Calculated properties

We ran GGA-PBEsol on tetragonal Ir₂Sr₂GeSi (space group P4mm) and found that its unit cell volume is 139.8 Å³ and its number of formula units Z is 1.
When tetragonal CuBaTeF (space group P4/nmm) is calculated with SevenNet-l3i5 (machine-learned potential), the unit cell volume is 187.6 Å³ and the number of formula units Z is 2.